First-principles data

Compound, Symmetry, Theory, K0 [GPa]
BaSr2P2O8, "R-3m, no. 166", r²SCAN, 91
Cr8O21, "P-1, no. 2", r2SCAN+U, 30
Pt9Ti2Y, "P4/mmm, no. 123", r²SCAN, 229
MoTaTi, "C2/m, no. 12", r²SCAN, 190
TaNi3, Fmmm, PET-OMAD-S (machine-learned potential), 225
Al2Pd4Ti3, "C2/m, no. 12", r²SCAN, 157
Sc4As2SeS, "P2/m, no. 10", r²SCAN, 92
Co2Ir3Mo, "P-1, no. 2", PBEsol, 311
RhNi3Mg8, "C2/m, no. 12", PBEsol, 60
Sn12MgLa4, "Im-3m, no. 229", r²SCAN, 58
BaAg2As4, Fddd, r²SCAN, 36
ZnIrRhZr, "F-43m, no. 216", r²SCAN, 205
NbMoHf, "P4/nmm, no. 129", PET-OMAD-S (machine-learned potential), 136
SrPdAgAs2, P4/nmm, r²SCAN, 81
SmCdGa, P-62m, r²SCAN, 72
K2ZrN6H12, "R-3c, no. 167", r²SCAN, 24
ordered Ga0.375Al0.625N, "I-43m, no. 217", r²SCAN, 205
SnMg2GeAs2P2, "C2, no. 5", PBEsol, 59
Gd2Ge2O7, "P1, no. 1", r²SCAN, 125
TiNb2N3, P63mc, PET-OMAD-S (machine-learned potential), 220
Mn3TaC, "Pm-3m, no. 221", r²SCAN, 211
Pd2HfSc, "Fm-3m, no. 225", r²SCAN, 141
Lu5Y3O12, I212121, r²SCAN, 158
Pd2NiTe4, "C2/m, no. 12", r²SCAN, 84
GaCu3Sc4, "R-3m, no. 166", r²SCAN, 94
Mo4Nb3Ti, "Pmmm, no. 47", r²SCAN, 212
HfAg2Cl6, "R-3, no. 148", PET-MAD-S 1.6+D3(BJ) (machine-learned potential), 21
NbTa5C3, "Cm, no. 8", PET-OMAD-S (machine-learned potential), 259
Zn5Au5Ba2, "Amm2, no. 38", r²SCAN, 70
Ga9Mn2, "P2_1/c, no. 14", r²SCAN, 63
Cd2MgAsClI2, "Pm, no. 6", HSE06, 18
ZnSnS3, R-3, MACE-MPA-0 (machine-learned potential), 29